EuCuScSeS2 in Cmcm by DFT-r2SCAN → shortest Cu–S bond length 2.28 Å, shortest Cu–Se bond length 2.42 Å, shortest Sc–S bond length 2.63 Å, shortest Eu–S bond length 3.00 Å
Ba$_{2}$Mn$_{2}$PO$_{3}$F$_{7}$ in P2$_{1}$/c by r²SCAN+U → shortest P–O bond length 1.50 Å, shortest P–F bond length 1.60 Å, shortest Mn–F bond length 2.06 Å, shortest Ba–F bond length 2.59 Å
Sc4PdGa2Al in R-3m by DFT-r2SCAN → shortest Sc–Pd bond length 2.83 Å, shortest Sc–Ga bond length 2.86 Å, shortest Sc–Al bond length 2.92 Å
NaAsF$_{4}$ in P2$_{1}$/c by r²SCAN+rVV10 → shortest As–F bond length 1.77 Å, shortest Na–F bond length 2.23 Å
La4Zn3Al in R-3m by DFT-r2SCAN → shortest La–Zn bond length 3.22 Å, shortest La–Al bond length 3.28 Å
C$_{10}$H$_{11}$NO$_{3}$S in P$\bar{1}$ by r²SCAN+rVV10 → shortest C–H bond length 1.08 Å, shortest C–N bond length 1.30 Å, shortest C–O bond length 1.31 Å, nearest-neighbour spacing d(C–C) 1.38 Å, shortest O–S bond length 1.44 Å
Ir$_{2}$GaB$_{2}$ in I4/mmm by DFT-r2SCAN → shortest Ir–B bond length 2.16 Å, shortest Ir–Ga bond length 2.64 Å
Sc$_{6}$CS$_{3}$ in P2$_{1}$/c by DFT-r2SCAN → shortest Sc–C bond length 2.23 Å, shortest Sc–S bond length 2.55 Å
Ta$_{4}$NbS$_{8}$ in P6$_{3}$/mmc by DFT-r2SCAN → shortest Ta–S bond length 2.45 Å, shortest Nb–S bond length 2.51 Å
BaTiGe$_{3}$O$_{9}$ in P$\bar{6}$c2 by DFT-r2SCAN → shortest Ge–O bond length 1.73 Å, shortest Ti–O bond length 1.95 Å, shortest Ba–O bond length 2.80 Å
YRuRh$_{2}$B in P4/mmm by DFT-r2SCAN → shortest Rh–B bond length 2.08 Å, shortest Ru–B bond length 2.10 Å, shortest Y–Ru bond length 2.94 Å
SrCu$_{3}$Sn$_{2}$ in C2/m by DFT-r2SCAN → nearest-neighbour spacing d(Cu–Cu) 2.37 Å, shortest Cu–Sn bond length 2.55 Å, shortest Sr–Cu bond length 3.18 Å
Er2S3 in P21/m by DFT-r2SCAN → shortest Er–S bond length 2.63 Å
La2Rh2Al in Cmce by DFT-r2SCAN → shortest Rh–Al bond length 2.54 Å, shortest La–Rh bond length 2.86 Å
Ni3Se4O10Cl2 in C2/m by r²SCAN+U → shortest Se–O bond length 1.66 Å, shortest Ni–O bond length 2.03 Å, shortest Ni–Cl bond length 2.37 Å
Bi$_{2}$Ge$_{2}$S$_{5}$ in P$\bar{3}$m1 by r²SCAN+rVV10 → shortest Bi–S bond length 2.71 Å, shortest Ge–S bond length 2.71 Å
Rb$_{3}$ScSb$_{2}$Te$_{6}$ in C2/m by r²SCAN+rVV10 → shortest Sc–Te bond length 2.97 Å, shortest Sb–Te bond length 3.08 Å, shortest Rb–Te bond length 3.60 Å
Zr2Cu3Zn in P63/mmc by DFT-r2SCAN → nearest-neighbour spacing d(Cu–Cu) 2.53 Å, shortest Cu–Zn bond length 2.53 Å, shortest Zr–Cu bond length 2.89 Å
Tl$_{2}$CdMnCl$_{6}$ in R$\bar{3}$ by r²SCAN+U+rVV10 → shortest Mn–Cl bond length 2.51 Å, shortest Cd–Cl bond length 2.60 Å, shortest Tl–Cl bond length 3.19 Å
Sc2CSe in P63/mmc by DFT-r2SCAN → shortest Sc–C bond length 2.36 Å, shortest Sc–Se bond length 2.75 Å
K$_{3}$ScU$_{2}$Se$_{6}$ in C2/m by r²SCAN+rVV10 → shortest Sc–Se bond length 2.78 Å, shortest U–Se bond length 2.94 Å, shortest K–Se bond length 3.23 Å
NbPt$_{6}$Al in P4/mmm by DFT-r2SCAN → shortest Nb–Pt bond length 2.78 Å, shortest Pt–Al bond length 2.78 Å, nearest-neighbour spacing d(Pt–Pt) 2.78 Å
BaCaSn in P4/nmm by DFT-r2SCAN → shortest Ca–Sn bond length 3.24 Å, shortest Ba–Sn bond length 3.54 Å
NdTm$_{3}$S$_{6}$ in P2$_{1}$/m by DFT-r2SCAN → shortest Tm–S bond length 2.62 Å, shortest Nd–S bond length 2.89 Å